## SrCu [R-3m]
WC results
D(E) averaged from about 0.2 eV below to about 0.2 eV above EF: 0.566 states/eV per atom
⟨vF⟩: 4.910 10⁵ m/s

## C29H20CoN2O3P [#5]
r²SCAN+rVV10 results
average electron effective mass: 17.00 m0